Calculated properties

Q: What does r²SCAN give for K interstitial migration in HZO (HfZrO$_{4}$) (ordered ferroelectric, q=+1) (remark: this method missed its lab check)?
A: The migration barrier (along [0 0 1]) is 1.60 eV.

Q: What does CCSD(T) embedded in RPA+ give for Ni interstitial migration in zirconia (ZrO$_{2}$) (monoclinic, q=0) (remark: this method missed its lab check)?
A: The migration barrier (within the (1 0 0) plane) is 1.72 eV.

Q: What does r²SCAN give for He interstitial migration in tungsten (W) (space group Im$\bar{3}$m, cubic) (bcc)?
A: The migration barrier (in all three dimensions) is 0.09 eV.

Q: What does r²SCAN give for Zr interstitial migration in calcium fluoride (CaF$_{2}$) (space group Fm$\bar{3}$m, cubic) (fluorite-type, q=+2, unpaired electrons: 2) (remark: r2SCAN's barrier changed by -0.58 eV from the smaller supercell to the larger, so it may not be converged in the cell's size; The lowest form's or the saddle's largest moves, in the smaller cell and then in HSE06, add up to over 0.8 Å, so HSE06's value is less sure)?
A: The migration barrier (in all three dimensions) is 3.32 eV.

Task: estimate the HSE result for N interstitial migration in beryllium oxide (BeO) (wurtzite, q=-3) (remark: this method missed its lab check).
Answer: migration barrier (in all three dimensions) 2.91 eV

Q: What does RPA+ on r2SCAN's orbitals give for V$_\text{Al}$-mediated Y$_\text{Al}$ diffusion in alumina (Al$_{2}$O$_{3}$) (corundum, q=-3) (remark: this method missed its lab check)?
A: The migration barrier (in all three dimensions) is 2.53 eV.

Q: What does r²SCAN give for N interstitial migration in tin dioxide (SnO$_{2}$) (rutile, q=+3) (remark: this method missed its lab check)?
A: The migration barrier (along [0 0 1]) is 0.62 eV.

Task: estimate the HSE06 on a learned potential's paths result for O migration by the vacancy mechanism in Sr2FeTaO6 (space group P21/c) (charge: -2, path: the easiest).
Answer: migration barrier 0.78 eV

Q: What does r²SCAN give for V$_\text{Ta}$-mediated Ge$_\text{Ta}$ diffusion in tantalum nitride (TaN) (space group P$\bar{6}$m2, hexagonal) (WC-type)?
A: The migration barrier (within the (0 0 1) plane) is 3.02 eV and the upper bound on the migration barrier (in all three dimensions) is 4.25 eV.

Q: What does r²SCAN give for F interstitial migration in strontium titanate (SrTiO$_{3}$) (tetragonal, q=-1) (remark: this method missed its lab check)?
A: The migration barrier (within the (1 1 0) plane) is 0.92 eV.

Q: What does HSE give for C migration by the interstitial mechanism in ZrSiO4 (zircon-type, charge -2) (remark: this method missed its lab check)?
A: The migration barrier (along [1 0 0]) is 1.77 eV.

Q: What does HSE give for Ge interstitial migration in yttrium fluoride (YF$_{3}$) (space group Pnma, orthorhombic) (orthorhombic, q=+4)?
A: The migration barrier (along [0 1 0]) is 1.91 eV.

Q: What does HSE give for Mn interstitial migration in IGZO (InGaZnO$_{4}$) (space group P2/m, monoclinic) (ordered crystalline, q=+2, unpaired electrons: 5) (remark: In r2SCAN a form with the displaced host atom further from the guest, or the host further rearranged, lies up to 0.4 eV below the lowest compact form)?
A: The migration barrier (along [0 1 0]) is 0.66 eV.

Task: estimate the CCSD(T) embedded in RPA+ result for V$_\text{N}$-mediated P$_\text{N}$ diffusion in silicon nitride (Si$_{3}$N$_{4}$) (β-phase, q=+1) (remark: At the highest saddle the closed shell isn't the lowest electronic state; this method missed its lab check).
Answer: migration barrier (along [0 0 1]) 5.00 eV

Task: estimate the RPA+ on r2SCAN's orbitals result for V$_\text{O}$-mediated Cl$_\text{O}$ diffusion in magnesium oxide (MgO) (rock-salt, q=+3) (remark: this method missed its lab check).
Answer: migration barrier (in all three dimensions) 2.14 eV

Q: What does HSE give for Fe migration by the interstitial mechanism in MoS2 (bulk 2H, charge 0, unpaired electrons: 2) (remark: By the program's test, r2SCAN's top is a crossing of two electronic states, and not a smooth saddle; In r2SCAN, at the highest saddle, 1.0 electrons are in levels that lie above the host's conduction edge or under 0.15 eV below it, so they may be the host's, and the defect may not hold this charge there; In earlier runs, with structures that HSE06 relaxed itself, its barrier was 0.41 eV, so r2SCAN's may not suit this or the later methods; this method missed its lab check)?
A: The migration barrier (within the (0 0 1) plane) is 0.28 eV.